First-principles data

* LiTaO$_{2}$ [R-3m, No. 166]: r2SCAN+rVV10 theoretical density 9.78 g/cm³, energy relative to the most stable decomposition products 259 meV atom⁻¹, E$_{coh}$ per atom 6.29 eV per atom, N(E$_{F}$) 0.19 per eV per atom
* Ti$_{6}$In$_{2}$P [P-62m, No. 189]: r²SCAN theoretical density 5.73 g/cm³
* Mg$_{3}$ZnZr$_{4}$Rh$_{4}$ [I4mm, No. 107]: r²SCAN theoretical density 7.210 g/cm³, avg. NN distance r$_{NN}$ 2.753 Å, lattice constant a 4.625 Å, c 19.70 Å, avg. distance from Mg to its 14 NNs 2.998 Å, avg. distance from Zn to its 14 NNs 2.986 Å
* TiTe [P-6m2, No. 187]: r²SCAN theoretical density 6.848 g/cm³, avg. NN distance r$_{NN}$ 2.795 Å, lattice constant a 3.675 Å, c 3.638 Å, avg. distance from Ti to its 6 NNs 2.795 Å
* ordered Pd$_{2}$Ge$_{0.5}$Si$_{0.5}$ [P4/mmm, No. 123]: r²SCAN theoretical density 9.148 g/cm³, avg. NN distance r$_{NN}$ 2.473 Å, lattice constant a 3.973 Å, c 6.055 Å, avg. distance from Pd to its 9 NNs 2.682 Å
* Y5Co2Au [I4/mcm]: r²SCAN theoretical density 6.60 g/cm³
* NbNi$_{2}$B$_{2}$ [Pmmn, No. 59]: r²SCAN theoretical density 7.63 g/cm³, energy relative to the most stable decomposition products 227 meV atom⁻¹, E$_{coh}$ per atom 5.96 eV per atom, N(E$_{F}$) 0.47 per eV per atom
* a-W$_{4}$N: r²SCAN (remark: a learned potential made the glass) mass per unit volume 17.1 g/cm³